Calculated properties

Calculations on CuSb2Te2I in P-3m1 with r2SCAN yield a cell volume (12 atoms) of 376.7 Å³ and a volume per atom of 31.39 Å³.
Calculations on CuMg2InS4 in I-42m with HSE06+D3 yield a unit cell volume (16 atoms) of 339.8 Å³ and a volume per atom of 21.24 Å³.
With r²SCAN+U, we obtain for CaMnO2Cl in Cmcm a unit-cell volume (Z = 4) of 335.4 Å³.
Calculations on Mg3GeO5 in P63mc with r2SCAN yield a cell volume V (18 atoms) of 203.4 Å³ and a volume per atom of 11.30 Å³.
Calculations on TlMgAsO4·6H2O in Pmn21 with r²SCAN+rVV10 yield a volume of the conventional unit cell of 479.0 Å³, a number of atoms in the cell of 50 and a volume per atom of 9.580 Å³.
With rigid-ion Morse (force field), we obtain for SrAl2ZrO6 in R32 a cell volume (hexagonal axes, Z = 3) of 311.9 Å³.
Calculations on Sn2(BF4)IF2 in P1 with r²SCAN+rVV10 yield a unit cell volume of 188.9 Å³ and a number of atoms in the cell of 10.
With PBE, we obtain for Zr2PdPtGeSi in Pmm2 a unit-cell volume of 116.3 Å³ and a number of formula units Z of 1.
With r²SCAN+rVV10, we obtain for TlYSiS4 in P21/m a unit cell volume of 336.3 Å³ and a number of formula units Z of 2.
Calculations on Al3PAs2 in I-4m2 with GFN1-xTB (tight binding) yield a volume of the conventional unit cell (Z = 2) of 258.3 Å³.
With PET-MAD-S 1.6 (machine-learned potential), we obtain for PbCdSTe in R3m a unit-cell volume (hexagonal axes) of 835.5 Å³, a number of formula units Z of 6 and a volume per atom of 34.81 Å³.
Calculations on Sr2Cu2TeSeF2 in P4mm with r2SCAN yield a cell volume of 155.4 Å³ and a number of atoms in the cell of 8.
With PET-OMat-S (machine-learned potential), we obtain for Hf3AlC in Cmcm a volume of the conventional unit cell (20 atoms) of 348.1 Å³ and a volume per atom of 17.41 Å³.
With LDA, we obtain for Pt3Al in Pm-3m a unit cell volume (4 atoms) of 56.96 Å³.
With MACE-MPA-0 (machine-learned potential), we obtain for ScGaO3 in R-3 a cell volume (hexagonal axes, 30 atoms) of 333.0 Å³ and a volume per atom of 11.10 Å³.
With r2SCAN, we obtain for vacancy-ordered double perovskite cesium hexabromostannate(IV) in Fm-3m a unit cell volume of 1323 Å³ and a number of formula units Z of 4.
With r2SCAN, we obtain for tetragonal PdO in P42/mmc a unit-cell volume (4 atoms) of 50.03 Å³ and a volume per atom of 12.51 Å³.
Calculations on TaVMoRh in F-43m with r2SCAN yield a volume of the conventional unit cell of 241.2 Å³ and a number of formula units Z of 4.
Calculations on tricalcium tellurate (Ca3TeO6) in P21/c with vdW-DF-cx yield a cell volume of 259.2 Å³ and a number of formula units Z of 2.
Calculations on cubic zirconium(IV) oxide with LDA yield a volume of the unit cell (12 atoms) of 127.6 Å³ and a volume per atom of 10.64 Å³.
Calculations on LaAuSTe in R-3m with r²SCAN+D3(BJ) yield a volume of the unit cell (hexagonal axes) of 674.3 Å³ and a number of formula units Z of 6.
With PBEsol, we obtain for Rh2Al2Ge in C2/m a volume of the conventional unit cell (10 atoms) of 153.3 Å³.
With r²SCAN+rVV10, we obtain for (H3O)LiSO4 in R3 a unit cell volume (hexagonal axes) of 308.1 Å³ and a number of formula units Z of 3.
With SevenNet-l3i5 (machine-learned potential), we obtain for BaSrPb4O6 in Amm2 a unit-cell volume (24 atoms) of 537.6 Å³.